Calculated properties

We ran r²SCAN, harmonic, at constant volume on BaLaPd6 (space group P4/mmm) and found that its harmonic heat capacity at 298 K by r2SCAN is 196.0 J/(mol K).
We ran r²SCAN, harmonic, at constant volume on Co1 Ni1 Y1 (space group Imma, orthorhombic) and found that its harmonic heat capacity at 298 K by r2SCAN is 71.1 J/(mol K).